First-principles data

formula & space group & functional & remark & result \\
\hline
CsHg & P-1 & DFT (r2SCAN) & - & cell volume (Z = 4) 390.5 Å³; volume per atom 48.81 Å³ \\
PbTe & P6_3/mmc & GFN1-xTB (tight binding) & - & unit cell volume (Z = 2) 120.5 Å³ \\
La4GePTe2 & Cmmm & PET-MAD-S 1.6 (machine-learned potential) & - & cell volume V 511.0 Å³; number of atoms in the cell 16 \\
K3AlO3 & C2/m & DFT (r2SCAN) & - & unit cell volume (28 atoms) 479.6 Å³; volume per atom 17.13 Å³ \\
Al3Ga2N3As2 & C2 & hybrid DFT (HSE06) & - & cell volume V (20 atoms) 294.2 Å³ \\
NaSr2As2H & P3m1 & DFT (r2SCAN) & - & unit cell volume 152.5 Å³; number of formula units Z 1 \\
CdCl2-type ZnBr2 & - & DFT (r2SCAN) & - & unit cell volume (hexagonal axes) 238.3 Å³; number of formula units Z 3 \\
OsN2 & Pnnm & MS-B86bl & - & unit-cell volume 54.61 Å³; number of formula units Z 2 \\
Ca2WPN5 & P4/nmm & DFT (r2SCAN) & - & conventional cell volume 227.2 Å³; number of formula units Z 2 \\
SnGe2SiO8 & Cmm2 & DFT (r2SCAN) & - & unit-cell volume 229.7 Å³; number of atoms in the cell 24 \\
TiGe3O8 & Cmmm & MACE-MPA-0 (machine-learned potential) & - & unit cell volume 238.4 Å³; number of formula units Z 2 \\
Nb & Pm-3n & DFT (r2SCAN) & - & cell volume V (8 atoms) 148.1 Å³ \\
C14H42CdN4O16 & C2 & r²SCAN+rVV10 & - & unit-cell volume 1217 Å³; number of formula units Z 2 \\
LaRh2Zn3 & P6/mmm & r²SCAN+SOC & - & unit cell volume (6 atoms) 104.8 Å³ \\
CaWSe4 & I4_1/a & DFT (r2SCAN) & - & cell volume 676.1 Å³; number of formula units Z 4 \\
MgCdS2 & P-4m2 & DFT-LDA & - & unit cell volume 91.77 Å³; number of formula units Z 1 \\
LaReN2 & P4/mmm & DFT (r2SCAN) & - & unit cell volume 56.84 Å³; number of formula units Z 1; volume per atom 14.21 Å³ \\
white tin (Sn) & - & GFN1-xTB (tight binding) & - & volume of the conventional unit cell 88.94 Å³; number of atoms in the cell 4; volume per atom 22.24 Å³ \\
Cd4HfSiO8 & P2/m & DFT (r2SCAN) & - & volume of the conventional unit cell 168.4 Å³; number of atoms in the cell 14; volume per atom 12.03 Å³ \\
AgHgSCl & Pbam & r²SCAN+D3 & - & volume of the conventional unit cell 386.2 Å³; number of formula units Z 4 \\
orthorhombic CaCl2 & Pnnm & r²SCAN+rVV10 & - & unit-cell volume 164.2 Å³; number of formula units Z 2 \\
Zn4PF5 & P2 & r²SCAN+rVV10 & - & unit cell volume (80 atoms) 1042 Å³ \\
RhCuAl2 & Cmme & DFT (r2SCAN) & - & unit cell volume (Z = 4) 210.9 Å³ \\
VFeIrPt & Pmmm & DFT (PBEsol) & doubtful & cell volume V 52.86 Å³; number of formula units Z 1 \\